First-principles data

Formula, Space group, Case, Method, Result
PaO5I, "P21, #4", -, r²SCAN, static dielectric constant 39
GaLiKCsF6, "R-3m, #166", -, r²SCAN, formation energy -3.1 eV per atom
KCu4S4, Cmmm, -, r2SCAN+rVV10, density 3.82 g/cm³; energy above competing phases 74 meV/atom; cohesive energy 3.75 eV/atom; states at Fermi level 0.71 per eV per atom
GaIn2N3, "P-3m1, #164", -, PET-OMAD-S (machine-learned potential), elastic constant C44 96.71 GPa; Poisson's ratio (Hill average) 0.285; longitudinal speed of sound in a polycrystal 6.082 km/s; transverse speed of sound in a polycrystal 3.337 km/s; elastic Debye temperature 490.2 K
Ca4SiI2Br2, "P-42m, #111", -, GGA-PBEsol, hole mass (harmonic mean over directions) 0.541 m_e
Ni4CoY, "Pmc21, #26", "double counting: fixed, kelvin: 600", PBEsol+DMFT at 600 K with a fixed double counting, "magnetic ions' share of the states at the poorer edge of the gap by DMFT, taken as 0 if there is no gap or a wide band sets it 0.0 %"
MoSnO4, "Cc, #9", -, r²SCAN, net magnetic moment 0.0 μB per atom
ordered Nb0.75Ta0.25N, "P-6m2, #187", -, GGA-PBEsol, bulk modulus 347 GPa
BAlPSb, "P3m1, #156", -, optB86b-vdW, computed smallest direct gap 1.132 eV
Mn2CrCl6, Pnnm, -, "PBE, unrelaxed", mean altermagnetic splitting in PBE 0.054 eV; largest altermagnetic splitting in PBE 0.28 eV; largest site moment in PBE 4.27 μB
zinc-blende BeTe, -, -, GLLB-SC, hole mass (harmonic mean over directions) 0.295 m_e
Zr5Ti9S28, P2/m, -, "r2SCAN+rVV10, harmonic", "lowest optical phonon at Γ (negative if imaginary) by r2SCAN 27 cm⁻¹; highest phonon at Γ without the LO shift by r2SCAN 371 cm⁻¹; lowest phonon among the waves that double the cell (negative if imaginary) by r2SCAN 12 cm⁻¹; most imaginary phonon (negative, or 0 if there is none) by r2SCAN 0 cm⁻¹; top of the phonon spectrum by r2SCAN 388 cm⁻¹; mean phonon frequency by r2SCAN 227 cm⁻¹"